HSE06 gives a substitutional Si impurity at the P site (Si_P) in GeP₂ (germanium diphosphide) (Pbam) (Wyck. 4h, x/a = 0.11, y/b = 0.61, z/c = 0.5) an E(1−/0) - E_VBM of 0.81 eV and an E_CBM - E(1−/0) of 0.83 eV.

r²SCAN predicts that PtNi₄Nb (F-43m) has an elastic constant C11 of 399 GPa, an elastic constant C12 of 174 GPa and an elastic constant C44 of 129 GPa.

r²SCAN predicts that Ni₂Nb₃Si (Fd-3m) has a superconducting gap variation across the Fermi surface (r2SCAN, SOC-corrected where applicable) of 37 %, an intrinsic London penetration depth from r²SCAN, with any correction for spin-orbit coupling of 156 nm, a r2SCAN superconducting coherence length in the clean limit, including any spin-orbit correction of 30 nm, a λ⟨ω²⟩ (r2SCAN, with any SOC correction) of 215 meV² and a logarithmic average phonon frequency ω_log of 14.1 meV.

r2SCAN+U gives NiZnHgF₆ (P-31c) an EFG V_zz (F) of -8.40 ×10²¹ V/m² and a F quadrupolar asymmetry parameter η_Q of 0.56.

r2SCAN+rVV10 gives TcAg₂Cl₆ (R-3) an exfoliation energy without layer relaxation of 32.2 meV/Å^2, a layer-to-layer distance in the crystal of 5.56 Å and a min. interlayer contact length of 3.13 Å.

PBEsol gives cubic Laves phase Ir₂Gd a unit-cell edge length a of 7.512 Å. As measured, it has a = 7.55 Å (C15 Cu2Mg type).

HSE06 predicts that Sr2CaTaO6 (P21/c) has a maximum magnitude of the atomic-sphere moment μ(O) of 0.25 Bohr magnetons.

r2SCAN+U gives C11H18EuI2N4O3 (P-1) a mean local plus induced spin moment per Eu atom of 7 Bohr magnetons.

HSE06 gives SnZn₂AuCa (I4mm) a calculated energy gap of 0.0 eV.

PBEsol gives the AlNb₆Ti (32-51) surface (R-3m) a surface energy γ of 2.5 J m⁻².

BLYP predicts that Al₃Zn₂ (R-3m) has an average DOS within approximately ±0.2 eV of the Fermi level of 0.358 states/eV per atom.

HSE06 gives GaAlPd₅Cd (I4mm) a calculated energy gap of 0.0 eV.

r²SCAN predicts that Zr₃P (P4₂/n) has an elastic constant C11 of 222 GPa, an elastic constant C12 of 84.0 GPa, an elastic constant C13 of 79.4 GPa, an elastic constant C33 of 227 GPa, an elastic constant C44 of 64.0 GPa and an elastic constant C66 of 74.0 GPa.

r²SCAN gives the Ru₃Nb₂Ge₂ (10-11) surface (R3m) (Nb termination above Ru, Ge, Ru, Nb and Ru, from the bulk band edges) a surface electron affinity of 3.2 eV.

rVV10 gives C3H12AlN (R3m) (remark: doubtful) an electron effective mass m* of 1.76 m₀.

r²SCAN gives Ga₈Cu₃Mg₃ (Immm) a net magnetization of 0.0 μB/atom.

a dielectric-dependent hybrid+SOC gives the interface of β-Al₀.₂₅In₀.₂₅Ga₁.₅O₃ with β-(InₓGa₁₋ₓ)₂O₃ (x = 0.125), strained to β-Ga₂O₃ (−201) (remark: this method failed a lab check: barrier for holes) a valence band offset ΔE_v (positive if lower in β-In₀.₂₅Ga₁.₇₅O₃) of -0.025 eV.

r²SCAN predicts that Pt₂Pd₈Te (C2/m) has a tellurium 5p occupation number per atom of 3.7 and a band center ε_5p − E_F of occupied Te states of -5.56 eV.

PET-OMat-S (machine-learned potential) predicts that V4Mn5 (I4/mmm) has an atomic volume of 12 Å³ per atom.

r²SCAN gives CuRh₅Mg₆ (Immm) an EFG V_zz (Cu) of -0.78 ×10²¹ V/m², a Cu quadrupolar asymmetry parameter η_Q of 0.36, a magnitude of the Cu quadrupole coupling constant of 4.14 MHz and a max. NQR freq. (Cu) of 2.11 MHz.

MACE-MPA-0 (machine-learned potential) predicts that Zn₂HgCdS₄ (R3m) (-4.5% uniaxial strain parallel to [11-20]) has a lowest zone-center optical phonon frequency (negative if imaginary) of 26.05 cm-1.

r2SCAN with HSE06 band edges gives the S self-interstitial (Sᵢ) in keutschite (Cu₂AgAsS₄) a ZPL energy for electron capture by the +1 charge state of 0.63 eV, a structural relaxation energy after a defect of charge +1 captures an electron of 0.11 eV, an average vibrational quantum for electron capture by a centre of charge +1 of 28 meV, a lower limit of the Huang-Rhys parameter for electron capture at q = +1 of 4.1, a classical barrier for nonradiative electron capture in the +1 charge state of 0.60 eV and a peak emission energy E_em for electron capture at charge +1 (if radiative) of 0.52 eV.

r2SCAN+D3(BJ) gives Si4GeC3 (P-43m) (+0.8% biaxial strain in the (001) plane) an average DOS within approximately ±0.2 eV of the Fermi level of 0.120 states/eV per atom, an E_strain of 1.571 meV per atom and an average in-plane stress (σ_xx + σ_yy)/2 (tensile > 0) of 2.525 GPa.

r2SCAN+rVV10 with HSE06 band edges gives a Pr monovacancy (V_Pr) in PmPr₂Cs₃S₆ (C2/m) (remark: further charges may be stable; 4f levels left out) an E(1+/3+) - E_VBM of 0.64 eV, an E_CBM - E(1+/3+) of 2.37 eV, an E(1−/1+) - E_VBM of 1.28 eV, an E_CBM - E(1−/1+) of 1.72 eV, an E(2−/1−) - E_VBM of 1.31 eV and an E_CBM - E(2−/1−) of 1.69 eV.

r²SCAN gives MgCa₂Sr₈ (C2/m) a number of electrons per f.u. not assigned to any atom of 0.66.

r2SCAN+rVV10 predicts that C₂₂H₁₀Br₂F₄ (P-1) has a shortest C–H bond length of 1.08 Å, a shortest C–F bond length of 1.33 Å, a smallest carbon–carbon separation d_min of 1.36 Å and a shortest C–Br bond length of 1.87 Å.

r²SCAN gives the InCo₂Y₄Ge₄ (201) surface (C2/m) (Y termination above Ge) a surface relaxation Δz of the outer Y atoms (relative to the slab center, outward positive) of -0.10 Å.

r2SCAN+U gives FeSrF₆ (P-1) a net magnetization of 0.5 μB/atom.

rVV10 predicts that AlMnSi (I4mm) has an incompressibility of 170 GPa.

r2SCAN with HSE06 band edges predicts that the O self-interstitial (Oᵢ) in ordoñezite (zinc antimonate) (Δμ at the growth limit of lowest defect ΔH_f) has a defect formation energy ΔH_D,q (q = +2, E_F = E_V) of 2.53 eV, a defect formation energy ΔH_D,q (q = +1, E_F = E_V) of 3.12 eV and a defect formation energy ΔH_D,q (q = 0, E_F = E_V) of 3.75 eV.

SCAN gives Ti2NbMn3 (P4/mmm) a formation enthalpy of -0.1 eV per atom.

PBEsol gives In₅As₄Sb (Imm2) an incompressibility of 52 GPa.